First-principles data

* SnZn2SiP4 (I-4, #82): a fit to the RPA's screening (on r²SCAN's bands) inverse screening length 1.24 Å⁻¹
* sodium plutonium oxide (Na2PuO4) (Pbam, #55): DFT-r2SCAN electron density-of-states effective mass 7.9 m_0, effective density of states for electrons at T = 300 K 5.6e+20 per cm³, splitting between the lowest CB and the next like-spin CB 0.00 eV, separation between Ec↑ and Ec↓ 0.73 eV, valence-band hole effective mass 2.8 m_0, m*_DOS,h 9.9 m_0
* Ti-Pd-Cu compound Ti3Pd2Cu (Cmmm, #65): DFT-r2SCAN normalized volume derivative of the magnetic moment, (V/M)(dM/dV) 0.90, bulk modulus 151 GPa
* calcium gold antimonide (CaAu8Sb3) (P1, #1): DFT-r2SCAN N(EF) 0.36 per eV per atom